Compound	Symmetry	expt.	Theory	Result
PtSn2	P21/c	-	DFT-r2SCAN	E_hull 14 meV/atom; E_coh per atom 4.49 eV atom⁻¹; Fermi-level density of states 0.43 per eV per atom; γ_band 3.06 mJ/(mol K²); crystallographic density Dx 10.31 g/cm³; formation energy per atom including spin-orbit coupling -0.404 eV atom⁻¹
SrAu4Ge2	C2/m, #12	-	DFT-r2SCAN	E_hull 36 meV/atom; E_coh per atom 3.69 eV atom⁻¹; Fermi-level density of states 0.20 per eV per atom; γ_band 3.36 mJ/(mol K²); crystallographic density Dx 11.25 g/cm³; formation energy per atom including spin-orbit coupling -0.362 eV atom⁻¹
SrPd6Sn4	P-6m2, #187	-	DFT-r2SCAN	E_hull 8 meV/atom; E_coh per atom 4.20 eV atom⁻¹; Fermi-level density of states 0.36 per eV per atom; γ_band 9.2 mJ/(mol K²); crystallographic density Dx 9.23 g/cm³; formation energy per atom including spin-orbit coupling -0.614 eV atom⁻¹
ScTaCr4	F-43m, #216	-	DFT-r2SCAN	E_hull 178 meV/atom; E_coh per atom 4.15 eV atom⁻¹; Fermi-level density of states 0.44 per eV per atom; γ_band 6.24 mJ/(mol K²); crystallographic density Dx 8.55 g/cm³; formation energy per atom including spin-orbit coupling 0.175 eV atom⁻¹
Ba3LaZn4	P4/mmm, #123	-	DFT-r2SCAN	E_hull 55 meV/atom; E_coh per atom 2.19 eV atom⁻¹; Fermi-level density of states 0.63 per eV per atom; γ_band 11.84 mJ/(mol K²); crystallographic density Dx 5.31 g/cm³
NbVNiPt	Pmmm, #47	-	DFT-r2SCAN	E_hull 73 meV/atom; E_coh per atom 5.78 eV atom⁻¹; Fermi-level density of states 0.70 per eV per atom; γ_band 6.60 mJ/(mol K²); crystallographic density Dx 11.79 g/cm³; formation energy per atom including spin-orbit coupling -0.424 eV atom⁻¹
Y3CrPd12	P4/mmm, #123	-	DFT-r2SCAN	E_hull 17 meV/atom; E_coh per atom 4.75 eV atom⁻¹; Fermi-level density of states 0.58 per eV per atom; γ_band 21.9 mJ/(mol K²); crystallographic density Dx 9.98 g/cm³
YHf3Pd12	P4/mmm, #123	-	DFT-r2SCAN	E_hull 0.0 meV/atom; E_coh per atom 5.42 eV atom⁻¹; Fermi-level density of states 0.09 per eV per atom; γ_band 3.5 mJ/(mol K²); crystallographic density Dx 12.27 g/cm³; formation energy per atom including spin-orbit coupling -0.894 eV atom⁻¹
Sc7Mg2	P-31m, #162	-	DFT-r2SCAN	E_hull 66 meV/atom; E_coh per atom 3.47 eV atom⁻¹; Fermi-level density of states 0.89 per eV per atom; γ_band 18.90 mJ/(mol K²); crystallographic density Dx 2.72 g/cm³
Na2BiUO6	P2_1/c, #14	-	DFT-r2SCAN	E_hull 60 meV/atom; E_coh per atom 4.94 eV atom⁻¹; Fermi-level density of states 0.41 per eV per atom; γ_band 9.6 mJ/(mol K²); crystallographic density Dx 7.02 g/cm³; formation energy per atom including spin-orbit coupling -2.219 eV atom⁻¹
CuInS2	R3m, #160	CuInS2 (roquesite, I-42d): density 4.8 g/cm³	DFT-r2SCAN	E_hull 73 meV/atom; E_coh per atom 3.62 eV atom⁻¹; Fermi-level density of states 0.09 per eV per atom; γ_band 0.84 mJ/(mol K²); crystallographic density Dx 4.74 g/cm³
TlCu2S2	I4/mmm, #139	-	DFT-r2SCAN	E_hull 0.0 meV/atom; E_coh per atom 3.51 eV atom⁻¹; Fermi-level density of states 0.51 per eV per atom; γ_band 6.00 mJ/(mol K²); crystallographic density Dx 6.83 g/cm³; formation energy per atom including spin-orbit coupling -0.320 eV atom⁻¹
Ti6TaMo2	C2/m	-	DFT-r2SCAN	E_hull 22 meV/atom; E_coh per atom 5.31 eV atom⁻¹; Fermi-level density of states 1.15 per eV per atom; γ_band 24.48 mJ/(mol K²); crystallographic density Dx 7.25 g/cm³; formation energy per atom including spin-orbit coupling -0.055 eV atom⁻¹
CaTaNi10	Pmmm	-	DFT-r2SCAN	E_hull 103 meV/atom; E_coh per atom 4.76 eV atom⁻¹; Fermi-level density of states 0.76 per eV per atom; γ_band 21.6 mJ/(mol K²); crystallographic density Dx 8.85 g/cm³; formation energy per atom including spin-orbit coupling -0.050 eV atom⁻¹
Ca2AuSi3	Fmmm	-	DFT-r2SCAN	E_hull 0.0 meV/atom; E_coh per atom 4.29 eV atom⁻¹; Fermi-level density of states 0.12 per eV per atom; γ_band 1.68 mJ/(mol K²); crystallographic density Dx 4.71 g/cm³; formation energy per atom including spin-orbit coupling -0.702 eV atom⁻¹
La4AgC	C2/c, #15	-	DFT-r2SCAN	E_hull 71 meV/atom; E_coh per atom 4.50 eV atom⁻¹; Fermi-level density of states 0.78 per eV per atom; γ_band 11.10 mJ/(mol K²); crystallographic density Dx 6.50 g/cm³
La6CoPd2Pt	P2_1/c, #14	-	DFT-r2SCAN	E_hull 69 meV/atom; E_coh per atom 4.79 eV atom⁻¹; Fermi-level density of states 0.89 per eV per atom; γ_band 20.9 mJ/(mol K²); crystallographic density Dx 7.35 g/cm³; formation energy per atom including spin-orbit coupling -0.560 eV atom⁻¹
Co3Ni	Pmm2, #25	-	DFT-r2SCAN	E_hull 22 meV/atom; E_coh per atom 4.71 eV atom⁻¹; Fermi-level density of states 0.79 per eV per atom; γ_band 7.48 mJ/(mol K²); crystallographic density Dx 9.22 g/cm³
LaY2Mg3	P4/mmm, #123	-	DFT-r2SCAN	E_hull 9 meV/atom; E_coh per atom 2.99 eV atom⁻¹; Fermi-level density of states 1.27 per eV per atom; γ_band 17.94 mJ/(mol K²); crystallographic density Dx 3.72 g/cm³
TaCo	Pnma, #62	-	DFT-r2SCAN	E_hull 69 meV/atom; E_coh per atom 6.48 eV atom⁻¹; Fermi-level density of states 0.34 per eV per atom; γ_band 1.60 mJ/(mol K²); crystallographic density Dx 14.01 g/cm³; formation energy per atom including spin-orbit coupling -0.145 eV atom⁻¹
BaCu6Te6Se	P2, #3	-	DFT-r2SCAN	E_hull 39 meV/atom; E_coh per atom 3.35 eV atom⁻¹; Fermi-level density of states 0.03 per eV per atom; γ_band 0.8 mJ/(mol K²); crystallographic density Dx 6.64 g/cm³; formation energy per atom including spin-orbit coupling -0.374 eV atom⁻¹
ScNbSb	Pnma	-	DFT-r2SCAN	E_hull 71 meV/atom; E_coh per atom 5.01 eV atom⁻¹; Fermi-level density of states 0.46 per eV per atom; γ_band 3.24 mJ/(mol K²); crystallographic density Dx 6.78 g/cm³; formation energy per atom including spin-orbit coupling -0.676 eV atom⁻¹
Zr5HgIn4	P4/mmm, #123	-	DFT-r2SCAN	E_hull 0.0 meV/atom; E_coh per atom 4.25 eV atom⁻¹; Fermi-level density of states 0.60 per eV per atom; γ_band 14.2 mJ/(mol K²); crystallographic density Dx 8.51 g/cm³; formation energy per atom including spin-orbit coupling -0.418 eV atom⁻¹
Ag2CuRhO4	P2/m, #10	-	DFT-r2SCAN	E_hull 0.0 meV/atom; E_coh per atom 3.94 eV atom⁻¹; Fermi-level density of states 0.05 per eV per atom; γ_band 0.96 mJ/(mol K²); crystallographic density Dx 7.57 g/cm³